Within r2SCAN meta-GGA, LiPd2Be15 (space group P3m1) is found to have a volume of 8.9 Å3/atom. SrCl2(110) (Fm-3m) on CuGaSe2(110) (I-42d), fit 2 was studied in r2SCAN+rVV10 with HSE06 band edges, where its valence band offset of the film with respect to the substrate equals -2.97 eV and its conduction band offset of the film with respect to the substrate equals 2.32 eV. A neutral O vacancy in SrBi2O6 (space group P-31m) (O-rich) was studied in r2SCAN meta-GGA, where its formation enthalpy equals 1.90 eV. Within r2SCAN meta-GGA, MoAlSi (space group P3212) is found to have a dip position in the reflection spectrum of 510 nm and a dip reflectivity R_dip of 41 %.